According to r²SCAN, SnGeSi2 in I-42d has an energy above the convex hull of 99 meV atom⁻¹, a cohesive energy of the solid of 4.02 eV per atom, a density ρ of 4.26 g/cm3 and a formation energy E_f calculated with spin–orbit coupling (SOC) of 0.099 eV per atom.

At the r2SCAN+rVV10 level, Zr₂AtBr₅ in Amm2, #38 shows an energy above the convex hull of 7 meV atom⁻¹, a density ρ of 5.00 g/cm3 and a formation energy E_f calculated with spin–orbit coupling (SOC) of -1.429 eV per atom.